{"formula": "orthorhombic gadolinium titanate (Gd2Ti2O7)", "sg": "Cmc2_1, No. 36", "xc": "r2SCAN shifted to the HSE06 gap", "a-axis refractive index at 589 nm": 2.20, "real part of the refractive index for E ∥ b at 589 nm": 2.21, "refractive index n in the crystallographic c direction at λ = 589 nm": 2.20, "experimental value": "Gd2Ti2O7 (Fd-3m): refractive index = 2.34 (film, approximate)"}